Simulation summary

When Ba3P2Sb2SrZn2 [Pm] is calculated with HSE06, the lowest optical phonon frequency at Γ (imaginary shown as negative) is 45.71 cm-1.

We ran r²SCAN on Ge3Pt4SbSr2 [P-4m2] and found that its avg. Bader charge (Sr) is 1.44 e, its avg. Bader charge (Pt) is -1.04 e, its avg. Bader charge (Ge) is 0.31 e and its avg. Bader charge (Sb) is 0.37 e.

We ran r2SCAN on a learned potential's paths on Ca vacancy hopping in Ca6In2O [Fm-3m] (path: the easiest) and found that its E_mig is 0.43 eV.

When Ga2O3 [Pbcn] (+2% biaxial strain in the (100) plane) is calculated with r²SCAN, the low-frequency dielectric constant is 16.3. When unstrained Ga2O3 (β, monoclinic, C2/m) is measured, the static permittivity is 10.

When Ba2GePd [R3m] is calculated with r2SCAN+rVV10, the shear elastic modulus is 6.0 GPa, the Young's modulus of elasticity is 16.1 GPa, the Poisson's ratio is 0.35, the crystal density is 4.90 g/cm^3, the bulk modulus is 15.7 GPa and the universal anisotropy index A^U is 9.5.

We ran r²SCAN on Ba2InO6Rh [Fm-3m] and found that its 450 nm reflectance is 17 %, its 550 nm reflectance is 19 %, its 633 nm reflectance is 23 % and its 650 nm reflectance is 24 %.

We ran r2SCAN+rVV10 on tantalum lanthanum hafnium oxide glass (La/(Ta+La+Hf) = 0.35, Hf/(Ta+La+Hf) = 0.15) (remark: a learned potential made the glass) and found that its mass per unit volume is 7.599 g/cm^3, its Young's modulus of elasticity is 104.026 GPa, its average coordination number of the cations is 6.495, its bond length averaged over all bonds is 2.219 Å and its formation energy per atom (E_form) is -3.426 eV/atom.

We ran HSE06 on BMoO3 [P-6m2] (no spin) and found that its volume is 12.1 Å^3/atom.